Computed values

| Compound | Symmetry | Case | Theory | Remark | Result |
|---|---|---|---|---|---|
| Cu<sub>2</sub>InAlSe<sub>4</sub> | I-4, #82 | substitutional silicon on the aluminum site | HSE06 | - | (0/+) donor level above the valence band 1.45 eV; donor ionization energy (0/+) 0.01 eV |
| Cs<sub>3</sub>Y(PO<sub>4</sub>)<sub>2</sub> | P2<sub>1</sub>, #4 | substitutional vanadium on the yttrium site, site 2a at 0.16 0.15 0.66 | DD-RSH-CAM | - | (2-/-) double acceptor level above the valence band 8.53 eV; (2-/-) double acceptor level below the conduction band 0.29 eV |
| YOF | P2<sub>1</sub>/c, #14 | substitutional zirconium on the yttrium site | HSE06 | - | (0/+) donor level above the valence band 5.42 eV; donor ionization energy (0/+) 1.24 eV; acceptor ionization energy (-/0) 6.09 eV; (-/0) acceptor level below the conduction band 0.57 eV; (2-/-) double acceptor level above the valence band 6.50 eV; (2-/-) double acceptor level below the conduction band 0.16 eV |
| amorphous Hf<sub>0.1667</sub>Si<sub>0.1667</sub>O<sub>0.6667</sub> | - | substitutional carbon on the oxygen site, mean over sites | r2SCAN | the same calculation in HSE06 failed its lab check; a learned potential made the glass | (+/2+) double donor level above the valence band 1.81 eV; (0/+) donor level above the valence band 2.33 eV; acceptor ionization energy (-/0) 2.54 eV; (2-/-) double acceptor level above the valence band 2.78 eV; (-/+) transition level above the valence band 2.43 eV; (2-/0) transition level above the valence band 2.66 eV |